First-principles data

trigonal BiSF in P3m1, sheet, layer number N = 1 by LDA => cleavage energy 0.3 J/m²
orthorhombic Ga2SeS in Imm2, sheet, layer number N = 1 by r2SCAN+D3(BJ) => cleavage energy 0.3 J/m²
HgBr2 in P-3m1, sheet, 3 layers by HSE06+D3 => cleavage energy 0.2 J/m²
monoclinic titanium(IV) sulfide in C2/m, sheet, 2-layer slab by LDA => cleavage energy 0.4 J/m²